MACE-MPA-0 (machine-learned potential) run on rhombohedral MgZn4S3Te2 (R3m, #160) finished: c44 = 11.20 GPa, Hill-averaged Poisson ratio = 0.339, polycrystalline longitudinal elastic wave velocity vl = 3.930 km/s, transverse wave speed cT in a polycrystalline solid = 1.940 km/s, ΘD (elastic) = 222.9 K
PET-MAD-S 1.6 (machine-learned potential) run on trigonal Al2B4As3Sb3 (P3m1, #156) finished: c44 = 53.50 GPa, Hill-averaged Poisson ratio = 0.214, empirical Vickers hardness estimate = 9.562 GPa, polycrystalline longitudinal elastic wave velocity vl = 5.887 km/s, transverse wave speed cT in a polycrystalline solid = 3.550 km/s, ΘD (elastic) = 438.5 K
DFT-r2SCAN run on tetragonal ZrTe (P4/nmm, #129) finished: c44 = 17.98 GPa, Hill-averaged Poisson ratio = 0.201, polycrystalline longitudinal elastic wave velocity vl = 3.437 km/s, transverse wave speed cT in a polycrystalline solid = 2.104 km/s, ΘD (elastic) = 232.2 K
PET-OMat-S (machine-learned potential) run on rhombohedral Eu4MgIn3 (R-3m, #166) finished: c44 = 13.43 GPa, Hill-averaged Poisson ratio = 0.283, polycrystalline longitudinal elastic wave velocity vl = 2.815 km/s, transverse wave speed cT in a polycrystalline solid = 1.547 km/s, ΘD (elastic) = 163.1 K
PET-OMAD-S (machine-learned potential) run on trigonal TaMo2Si2C5 (P3m1, #156) finished: c44 = 17.89 GPa, Hill-averaged Poisson ratio = 0.391
PET-OMat-S (machine-learned potential) run on tetragonal NbRh (P4/mmm, #123) finished: c44 = 99.31 GPa, Hill-averaged Poisson ratio = 0.353, polycrystalline longitudinal elastic wave velocity vl = 5.434 km/s, transverse wave speed cT in a polycrystalline solid = 2.592 km/s, ΘD (elastic) = 344.4 K
SevenNet-l3i5 (machine-learned potential) run on CsScS2 (P63/mmc) finished: c44 = 22.87 GPa, Hill-averaged Poisson ratio = 0.270, polycrystalline longitudinal elastic wave velocity vl = 4.595 km/s, transverse wave speed cT in a polycrystalline solid = 2.579 km/s, ΘD (elastic) = 288.1 K
MACE-MPA-0 (machine-learned potential) run on tetragonal FeNi4Cu3 (P4/mmm, #123) finished: c44 = 108.4 GPa, Hill-averaged Poisson ratio = 0.308, polycrystalline longitudinal elastic wave velocity vl = 5.327 km/s, transverse wave speed cT in a polycrystalline solid = 2.803 km/s, ΘD (elastic) = 413.7 K
PET-MAD-S 1.6+D3(BJ) (machine-learned potential) run on tetragonal LiGaS2 (P-4m2, #115) finished: c44 = 26.66 GPa, Hill-averaged Poisson ratio = 0.296, polycrystalline longitudinal elastic wave velocity vl = 5.277 km/s, transverse wave speed cT in a polycrystalline solid = 2.839 km/s, ΘD (elastic) = 351.4 K
MACE-MPA-0 (machine-learned potential) run on NpS2 (P4/nmm) finished: c44 = 52.08 GPa, Hill-averaged Poisson ratio = 0.289, polycrystalline longitudinal elastic wave velocity vl = 4.104 km/s, transverse wave speed cT in a polycrystalline solid = 2.234 km/s, ΘD (elastic) = 275.0 K
SevenNet-0 (machine-learned potential) run on LaAg3Zn2 (P6/mmm) finished: c44 = 22.58 GPa, Hill-averaged Poisson ratio = 0.368, polycrystalline longitudinal elastic wave velocity vl = 3.638 km/s, transverse wave speed cT in a polycrystalline solid = 1.663 km/s, ΘD (elastic) = 204.1 K
PET-OMAD-S (machine-learned potential) run on rhombohedral ZnCd3Te3Se (R3m, #160) finished: c44 = 13.64 GPa, Hill-averaged Poisson ratio = 0.342, polycrystalline longitudinal elastic wave velocity vl = 3.350 km/s, transverse wave speed cT in a polycrystalline solid = 1.642 km/s, ΘD (elastic) = 174.7 K